DFT results

CaLa3Mg2 in P4/mmm | r2SCAN | shear modulus 18.3 GPa | Young's modulus 45.0 GPa | Poisson ratio 0.23 | density 4.05 g/cm³ | hydrostatic bulk modulus 27.6 GPa | universal anisotropy index 2.0
Mn3Zr2Ge in P63/mmc, no. 194 | r2SCAN | magnetic moment 0.00 μB per atom
CdNaCs2F6 in Fm-3m, no. 225 | AM05 | density of states within about 0.2 eV of the Fermi level 0.894 states/eV per atom
Mg2KRbP2 in P4mm, no. 99 | r²SCAN+rVV10 | distance to the next valence band 0.00 eV
InHfS2 in R3m | r2SCAN | wavelength (dip in reflectance) 560 nm | reflectance (dip in reflectance) 13 %
InPd5 in P-62m, no. 189 | r2SCAN | elastic constant (C11) 241 GPa | elastic constant (C12) 146 GPa | elastic constant (C13) 120 GPa | elastic constant (C33) 261 GPa | elastic constant (C44) 37.5 GPa
RhGdBr6 in C2, no. 5 | r²SCAN+rVV10 | layer net moment 7 μB per formula unit | layer thickness between outermost nuclei 3.03 Å | layer spacing in the crystal 6.23 Å | shortest contact between layers 3.75 Å
Mo3Rh in Pm-3n | PET-OMat-S (machine-learned potential) | bulk modulus 244 GPa
Fm-3m Al (100) deposited on I4/mcm TlInSe2 (100), fit 4 | r²SCAN+rVV10 (remark: this method failed a lab check: work of separation) | work of separation 0.470 J/m²
Cu2Pd2ZrHf2As4 in Pm, no. 6 | r2SCAN | states at Fermi level with spin-orbit coupling 0.37 per eV per atom
Co8LiO16 in P1, no. 1 | r²SCAN+U | nearest neighbours (Co–O) 1.84 Å | nearest neighbours (Li–O) 2.09 Å
C30H18N4O6 in P1, no. 1 | r²SCAN+rVV10 shifted to the HSE06 gap | refractive index at 589 nm (at 24° from a) 1.81 | refractive index at 589 nm (at 47° from c) 1.97 | refractive index at 589 nm (at 44° from c) 2.26